- As2TiZr6 in P-62m, No. 189: r2SCAN meta-GGA DOS at E_F 0.52 per eV per atom
- B2Fe5SiV2 in P4/mbm, No. 127: r2SCAN meta-GGA DOS at E_F 0.28 per eV per atom
- Ca3Ag8Au in R3m: r2SCAN meta-GGA DOS at E_F 0.39 per eV per atom
- AmO6OsRa2 in Fm-3m, No. 225: r2SCAN meta-GGA DOS at E_F 0.052 per eV per atom
- B7FeY3 in Cmcm, No. 63: r2SCAN meta-GGA DOS at E_F 0.18 per eV per atom
- BaCu2P2 in I4/mmm, No. 139: r2SCAN meta-GGA DOS at E_F 0.13 per eV per atom
- As2RuZr6 in P-62m, No. 189: r2SCAN meta-GGA DOS at E_F 1.07 per eV per atom
- Mn9Fe4Ga11 in Cmmm: r2SCAN meta-GGA DOS at E_F 0.53 per eV per atom